DFT results

C22H24Cl2N2O4 (No. 2) | r2SCAN+rVV10 | E_hull: 215 meV atom⁻¹ | E_coh: 4.84 eV/atom | D_calc: 1.44 g cm⁻³
BCNF4 (No. 62) | HSE06+D3 | enthalpy of formation: -1.76 eV/atom